PET-MAD-S 1.6 (machine-learned potential) run on AuCuSn2 in P-3m1 finished: volume of the unit cell = 82.86 Å³, number of atoms in the cell = 4
r2SCAN run on cubic Ca3ZnO in Pm-3m finished: conventional cell volume (Z = 1) = 110.8 Å³, volume per atom = 22.16 Å³
r2SCAN run on EuPt4Hg in F-43m finished: volume of the conventional unit cell = 444.7 Å³, number of atoms in the cell = 24
SevenNet-0 (machine-learned potential) run on rhombohedral Nb2Ti3Ir in R-3m finished: unit-cell volume (hexagonal axes, 18 atoms) = 313.6 Å³
r2SCAN run on trigonal Pd2GaAl2 in P-3m1 finished: unit cell volume (Z = 1) = 79.90 Å³
LDA run on orthorhombic PtCoGeSi in Pmn21 finished: cell volume (8 atoms) = 108.9 Å³, volume per atom = 13.61 Å³
HSE06 run on tetragonal ZnHfBi in P4/nmm finished: unit cell volume (6 atoms) = 134.9 Å³
LDA run on tetragonal UNi2P2 in P4/nmm finished: cell volume = 135.0 Å³, number of formula units Z = 2